Simulation summary

Compound; Symmetry; Case; Theory; Result
tetragonal Fe₂NbAl; P4/mmm; -; r2SCAN; "shortest Fe–Al bond length 2.60 Å; shortest Fe–Nb bond length 2.60 Å"
hexagonal Sc₆GaSb₂; P-62m; -; r2SCAN; "bare Drude plasma energy 1.64 eV; lowest of the three principal unscreened plasma energies 1.27 eV; lowest-energy plasmon 14.60 eV; absorptance averaged over the solar spectrum in the opaque limit 54 %; visible light transmittance of a 10 nm film 34 %; spectral width of the hyperbolic regime 0.00 eV"
LiI7; P-1; -; r2SCAN+rVV10; V/N 41 Å³/atom
BaY2O4; Pnma; at 600 K; r2SCAN; "phonon thermal conductivity 2.8 W/(m K); isotopically pure κph 2.8 W/(m K); κph with boundary scattering for 100 nm grains 2.3 W/(m K); lattice thermal diffusivity (D_lat) 1.1 mm²/s; volumetric heat capacity at constant volume 2.54 MJ/(m³ K); heat-capacity-weighted anharmonic phonon linewidth as a percentage of frequency 4.8"